| formula | space group | method | remark | ΔHf [eV atom⁻¹] | observed |
|---|---|---|---|---|---|
| Fe3Co2In3 | R3m | r2SCAN | - | 0.23 | - |
| BaZn2In2 | P4/nmm | r2SCAN | - | -0.40 | - |
| W2RuPt | P4/mmm | TPSS | doubtful: it includes the strain energy of another functional's geometry | -0.15 | - |
| 6R-tantalum disulfide | - | rev-vdW-DF2 | - | -1.20 | TaS2 (phase not stated): formation enthalpy = -84.6 kcal/mol (298 K) |